PBEsol+DMFT run on Ni3Pt2Co2 (#2) finished: electronic heat capacity coefficient = 106.47 mJ/(mol K²)
PBEsol+DMFT run on Nb2Hf2Ge3 (#166) finished: electronic heat capacity coefficient = 5.887 mJ/(mol K²)
r2SCAN run on AlGa2Pd4La (#166) finished: energy above the ground-state hull = 61 meV/atom, cohesive energy (E_coh) = 4.50 eV atom⁻¹, Fermi-level density of states = 0.50 per eV per atom, Sommerfeld parameter γ from the bare DOS at E_F = 9.44 mJ/(mol K²), crystal density = 8.59 g/cc
PBEsol+DMFT run on Co4RuZr5(110) surface (#123), slab thickness = 4.5 Å finished: electronic heat capacity coefficient = 27.11 mJ/(mol K²)
r2SCAN run on ZrSc2Na3O6 (#12) finished: energy above the ground-state hull = 73 meV/atom, cohesive energy (E_coh) = 5.78 eV atom⁻¹, Fermi-level density of states = 0.33 per eV per atom, Sommerfeld parameter γ from the bare DOS at E_F = 9.5 mJ/(mol K²), crystal density = 4.04 g/cc
r2SCAN+rVV10 run on Ba6Te3SeBr2 (#12) finished: energy above the ground-state hull = 10 meV/atom, cohesive energy (E_coh) = 4.31 eV atom⁻¹, Fermi-level density of states = 0.35 per eV per atom, Sommerfeld parameter γ from the bare DOS at E_F = 10.0 mJ/(mol K²), crystal density = 5.11 g/cc, spin-orbit-corrected formation energy per atom = -2.094 eV atom⁻¹
r2SCAN run on RhZrP (#11) finished: energy above the ground-state hull = 19 meV/atom, cohesive energy (E_coh) = 6.22 eV atom⁻¹, Fermi-level density of states = 0.28 per eV per atom, Sommerfeld parameter γ from the bare DOS at E_F = 1.98 mJ/(mol K²), crystal density = 8.13 g/cc
r2SCAN run on Y2Ti4Ga3C3 (C2/c) finished: energy above the ground-state hull = 58 meV/atom, cohesive energy (E_coh) = 5.69 eV atom⁻¹, Fermi-level density of states = 0.35 per eV per atom, Sommerfeld parameter γ from the bare DOS at E_F = 9.8 mJ/(mol K²), crystal density = 5.62 g/cc
PBEsol+DMFT run on Ta2TiSi3C6 (P3m1) finished: electronic heat capacity coefficient = 15.36 mJ/(mol K²)
r2SCAN run on tricalcium silicate (Ca3SiO5) (#186) finished: heat capacity C_v at 50 K = 19.8 J/(mol K), heat capacity C_v at 100 K = 67.5 J/(mol K), heat capacity C_v at 200 K = 134.1 J/(mol K), heat capacity C_v at 298 K = 167.4 J/(mol K), heat capacity C_v at 600 K = 205.2 J/(mol K), heat capacity C_v at 1000 K = 216.9 J/(mol K); vs measured: Ca3SiO5 (phase not stated): heat capacity = 171.9 J/(mol K) (single crystal, 298 K)
r2SCAN run on Ga6AuSr (#123) finished: energy above the ground-state hull = 0.0 meV/atom, cohesive energy (E_coh) = 3.17 eV atom⁻¹, Fermi-level density of states = 0.29 per eV per atom, Sommerfeld parameter γ from the bare DOS at E_F = 5.44 mJ/(mol K²), crystal density = 7.24 g/cc, spin-orbit-corrected formation energy per atom = -0.400 eV atom⁻¹
r2SCAN run on PtLa (#63) finished: specific heat c at T = 300 K = 0.153 kJ/(kg K), C_el = 1.0 J/(mol K)
PBEsol+DMFT run on Cu3Au-type Pt3Ti, under uniaxial strain of +2% in the [111] direction finished: electronic heat capacity coefficient = 3.172 mJ/(mol K²)
r2SCAN run on CuCo2Y3 (#123) finished: energy above the ground-state hull = 16 meV/atom, cohesive energy (E_coh) = 4.43 eV atom⁻¹, Fermi-level density of states = 0.51 per eV per atom, Sommerfeld parameter γ from the bare DOS at E_F = 7.26 mJ/(mol K²), crystal density = 6.21 g/cc
r2SCAN run on BaGaTeO6 (P-31c) finished: heat capacity C_v at 50 K = 39.6 J/(mol K), heat capacity C_v at 100 K = 85.5 J/(mol K), heat capacity C_v at 200 K = 144.0 J/(mol K), heat capacity C_v at 298 K = 176.4 J/(mol K), heat capacity C_v at 600 K = 209.7 J/(mol K), heat capacity C_v at 1000 K = 218.7 J/(mol K)
r2SCAN run on Ga2NiSr (#63) finished: energy above the ground-state hull = 22 meV/atom, cohesive energy (E_coh) = 3.52 eV atom⁻¹, Fermi-level density of states = 0.48 per eV per atom, Sommerfeld parameter γ from the bare DOS at E_F = 4.52 mJ/(mol K²), crystal density = 5.91 g/cc